crystal & space group & theory & unit-cell volume [Å³] & number of formula units Z & volume per atom [Å³] \\
\hline
Pt₂Rh₃Co₃ & #25 & PBEsol & 104.1 & 1 & 13.01 \\